First-principles data

Calculations on SrZn(CO3)2 (R-3) with r2SCAN meta-GGA yield an E_above_hull of 23 meV per atom, a cohesive energy of the solid of 5.55 eV atom⁻¹ and a D_calc of 3.92 g/cm3. Calculations on B₂CrIr₂Ti (P-62m) with r2SCAN meta-GGA yield a mean atoms-in-molecules (AIM) charge on Ti of 1.67 e, a mean atoms-in-molecules (AIM) charge on Cr of 1.02 e, a mean atoms-in-molecules (AIM) charge on Ir of -0.89 e and a mean atoms-in-molecules (AIM) charge on B of -0.45 e.